DFT results

compound & symmetry & method & N(E$_{F}$) [per eV per atom] \\
\hline
SrLaPd2In4 & Amm2 & r²SCAN & 0.50 \\
cubic YScPdCu & #216 & r²SCAN & 0.69 \\
orthorhombic CaZnGe & #62 & r²SCAN & 0.11 \\
orthorhombic NiAuSn$_{2}$ & #59 & r²SCAN & 0.43 \\
monoclinic Ca$_{3}$Cu$_{3}$Ge & #12 & r²SCAN & 0.45 \\
Y2Mg2Cu & Ibam & r²SCAN & 0.69 \\
rhombohedral MnTi$_{3}$S$_{8}$ & #166 & r2SCAN+rVV10 & 0.020 \\
monoclinic Li$_{3}$AgHg & #15 & r²SCAN & 0.30 \\
trigonal TlAgBiBr$_{6}$ & #163 & r2SCAN+rVV10 & 0.61 \\
orthorhombic TiNbNi & #46 & r²SCAN & 0.99 \\
SrPtAuSn2 & P4/nmm & r²SCAN & 0.39 \\
rhombohedral Y$_{2}$Ag$_{3}$Cd$_{3}$ & #160 & r²SCAN & 0.51 \\
Y3HfP4 & Cmmm & r²SCAN & 0.19 \\
AuCu3-type YTl$_{3}$ & #221 & r²SCAN & 0.49 \\
CrAs4 & C2/c & r²SCAN & 0.37 \\
Ba2TaOS3 & Immm & r²SCAN & 0.18 \\